Task: estimate the DFT-r2SCAN result for Ta₅Si₃N (No. 193).
Answer: bulk modulus 241 GPa

Task: estimate the DFT-r2SCAN result for Sc₃WMn₈ (No. 1).
Answer: elastic constant (C24) -4.5 GPa, elastic constant (C25) -2.8 GPa, elastic constant (C26) -3.0 GPa, elastic constant (C34) 2.5 GPa, elastic constant (C35) 3.8 GPa and elastic constant (C36) 2.1 GPa

Task: estimate the DFT-r2SCAN result for CuAuF₄ (No. 140).
Answer: site moments (Cu) 0.37 μB and site moments (Au) -0.23 μB

Task: estimate the DFT-PBEsol result for a (10-10)-oriented Mg₃Pd₂Ag₃ surface (No. 189) (6.3 Å thick film).
Answer: work function 4.1 eV

Q: What does DFT-r2SCAN give for Na₄Sr₂SiP₄ (No. 9)?
A: The electron mass (at 2° from the normal to the bc plane) is 0.27 m_e, the electron mass (along b) is 0.29 m_e and the electron mass (at 2° from c) is 0.65 m_e.

Task: estimate the r2SCAN+rVV10 with HSE06 band edges result for a vacant K site (VK) in KSb (No. 14) (crystallographic site 4e, x/a = 0.24, y/b = 0.67, z/c = 0.53) (remark: further charges may be stable).
Answer: transition level above valence band (0/-1) 0.09 eV and transition level below conduction band (0/-1) 1.14 eV

Task: estimate the r2SCAN+rVV10 result for C₁₁H₁₀N₂O₃ (No. 2).
Answer: energy of formation -0.1 eV per atom

Q: What does DFT-r2SCAN give for InF₃ (No. 167)?
A: The field gradient Vzz (In) is -1.48 ×10²¹ V/m², the field gradient's asymmetry (In) is 0.00, the quadrupole coupling size (In) is 27.6 MHz, the highest NQR line (In) is 4.60 MHz, the field gradient Vzz (F) is 12.0 ×10²¹ V/m² and the field gradient's asymmetry (F) is 0.27.